r2SCAN+U predicts that MnPd2F8 in C2/c has an E_above_hull of 113 meV/atom and a density of 4.57 g/cc.

r2SCAN+rVV10 gives RbNaHgI4 in #11 an E_above_hull of 34 meV/atom, an E_coh of 2.25 eV atom⁻¹, a density of 4.77 g/cc and a ΔH_f (incl. SOC) of -1.023 eV atom⁻¹.

DFT-r2SCAN predicts that MoCoIr2 in Ama2 has a V/N of 13.7 Å³/atom.

r2SCAN + spin-orbit coupling gives conduction electrons in NaAl(CO3)(OH)2 (sodium aluminum carbonate hydroxide) in #74 a maximum S²σ/τ at 300 K of 5.3 ×10¹⁰ W/(m K² s), a maximum S²σ/τ at 600 K of 14 ×10¹⁰ W/(m K² s) and a maximum S²σ/τ at 900 K of 24 ×10¹⁰ W/(m K² s).

DFT-HSE06 predicts that a Be vacancy in HgBeS2 in #122 has a charge-state transition level (+4/+2) referenced to the VBM of 0.20 eV, a charge-state transition level (+4/+2) under the CBM of 2.29 eV, a charge-state transition level (+2/0) referenced to the VBM of 0.85 eV, a charge-state transition level (+2/0) under the CBM of 1.64 eV, a charge-state transition level (0/-2) referenced to the VBM of 1.01 eV and a charge-state transition level (0/-2) under the CBM of 1.48 eV.

DFT-r2SCAN gives NaSr2LaTi4O12 in P-42m an electron occupation of the 2p subshell per oxygen atom of 5.0 and a mean energy of the filled oxygen 2p states measured from the valence band edge of -2.32 eV.

r2SCAN+U gives CuOsF7 in #74 an E_above_hull of 4 meV/atom, a density of 4.71 g/cc and a ΔH_f (incl. SOC) of -1.961 eV atom⁻¹.

DFT-r2SCAN gives Zn2PtO4 in #91 a density of 8.29 g/cc, an energy relative to competing phases of -31 meV/atom and an E_coh of 4.06 eV atom⁻¹.

r2SCAN+U gives Mo3(PO4)4 in #14 a magnetisation μ_0M of 0.23 T.

DFT-r2SCAN predicts that Mg2NiRhGe2 in #72 has a 3d-projected local density of states at the Fermi level per eV per nickel atom of 0.81, a 4d-projected local density of states at the Fermi level per eV per rhodium atom of 0.66, a 4s-projected local density of states at the Fermi level per eV per germanium atom of 0.053 and a 4p-projected local density of states at the Fermi level per eV per germanium atom of 0.61.

r2SCAN+rVV10 and r2SCAN gives Ba2MgSnS5 in #36 an electron Fröhlich coupling constant of 1.22, a binding energy of the electron polaron of 36 meV, an effective mass of the electron polaron of 0.35 m0, a Fröhlich coupling constant α for holes of 3.15 and a polaronic binding energy of a hole of 96 meV.

DFT-r2SCAN gives ScFe2NiC in #123 a volume dependence of the magnetic moment, ∂ln m/∂ln V of 1.35 and a bulk modulus under hydrostatic loading of 155 GPa.

SevenNet-0 (machine-learned potential) predicts that TaAgPd in Ama2 has a S-wave velocity of the polycrystalline material of 1.576 km/s and a θ_D from the mean sound velocity of 207.6 K.

DFT-r2SCAN gives ZrAgAu6 in #12 a ΔE_f of -0.28 eV atom⁻¹.

r2SCAN with HSE06 band edges predicts that O-site F in Pb4O(BO3)(PO4) in #14 (Wyckoff 4e, x = 0.21, y = 0.72, z = 0.16) (remark: further charges may be stable) has a charge-state transition level (+1/-1) referenced to the VBM of 2.89 eV and a charge-state transition level (+1/-1) under the CBM of 1.02 eV.

DFT-HSE06 gives Rb2NpO5 in #123 a calculated energy gap of 0.00 eV.

DFT-PBEsol predicts that La2Rh3Zn in #166 has a ΔE_f of -0.68 eV atom⁻¹.

DFT-r2SCAN predicts that dolomite-type SrMg(CO3)2 has a V/N of 11.5 Å³/atom.

DFT-r2SCAN predicts that Ti3NbMn4 in #47 has a total magnetic moment per atom of 0.30 μB per atom.

DFT-r2SCAN gives Zn2Al2Sn in I4/mmm a 3d-projected local density of states at the Fermi level per eV per zinc atom of 0.015, a 3p-projected local density of states at the Fermi level per eV per aluminum atom of 0.34, a 5s-projected local density of states at the Fermi level per eV per tin atom of 0.11 and a 5p-projected local density of states at the Fermi level per eV per tin atom of 0.51.

optPBE-vdW gives Y2Au2Ga in #65 a wavenumber of the lowest-lying optical phonon at the Brillouin zone centre (negative if imaginary) of 51.70 cm-1.

DFT-r2SCAN predicts that La2Ag2In in #127 has an imaginary dielectric function ε_2 (interband only) at 0.5 eV of 57, an imaginary dielectric function ε_2 (interband only) at 0.75 eV of 49, an imaginary dielectric function ε_2 (interband only) at 1 eV of 36, an imaginary dielectric function ε_2 (interband only) at 1.25 eV of 22, an imaginary dielectric function ε_2 (interband only) at 1.5 eV of 19 and an imaginary dielectric function ε_2 (interband only) at 2 eV of 16.

DFT-HSE06 predicts that Co2Pt2Cu3 in #12 has a calculated energy gap of 0.00 eV.

r2SCAN+rVV10 predicts that Cs2TlBaBr5 in #36 has an average atomic basin volume of cesium from Bader analysis of 40.4 Å3, an average atomic basin volume of thallium from Bader analysis of 34.9 Å3, an average atomic basin volume of barium from Bader analysis of 28.8 Å3 and an average atomic basin volume of bromine from Bader analysis of 44.6 Å3.